Computed values

| Formula | Symmetry | Method | Result |
|---|---|---|---|
| gamma-gallium(II) selenide | - | PET-OMAD-S+D3(BJ) (machine-learned potential) | cell volume V (hexagonal axes, 12 atoms) 274.2 Å³ |
| SrAgIn2Sn | I4mm | GGA-PBEsol | unit cell volume 262.5 Å³; number of formula units Z 2 |